DFT results

We ran DFT-r2SCAN on Mg2Pt4AlSi3 (P-4m2, no. 115) and found that its resistivity times mean free path along worst axis is 15.3 ×10⁻¹⁶ Ω m².
We ran DFT-r2SCAN on orthorhombic AgInSe2(100) (film 14.6 angstroms in thickness) and found that its surface electron affinity is 4.83 eV.
When Zr3TiN (C2/m) is calculated with DFT-r2SCAN, the states at the Fermi level per eV per atom of its element (Zr 4d) is 0.75, the states at the Fermi level per eV per atom of its element (Ti 3d) is 0.80 and the states at the Fermi level per eV per atom of its element (N 2p) is 0.059.
We ran DFT-r2SCAN on a crystalline Ti3MoN4/a-Al2O3 stack, with 2 O/nm² at the interface (remark: a learned potential made the glass; this method failed its lab check) and found that its effective work function is 4.619 eV.
When Na2LaScSeS3 (Pm, no. 6) is calculated with DFT-r2SCAN, the lattice constant a is 7.021 Å, the lattice constant b is 4.037 Å, the lattice constant c is 7.090 Å, the density is 3.559 g/cm³, the mean distance to the nearest neighbour is 2.752 Å and the β of the conventional cell is 109.9 °.
When BaSi(PO4)2 (C2/m, no. 12) (at 300 kelvin) is calculated with DFT-r2SCAN, the median free path (heat carriers) is 6.3 nm, the median speed (heat carriers) is 3.1 km/s and the median lifetime (heat carriers) is 1.9 ps.
We ran r2SCAN+rVV10 on cubic Ir(111) on a hexagonal NbSi2(0001) substrate and found that its work of separation is 5.89 J/m², its shortest distance across is 2.37 Å and its contact potential is 1.49 eV.
When Mg2AlO2(BO3) (Pbam) is calculated with DFT-r2SCAN, the bulk modulus is 182 GPa.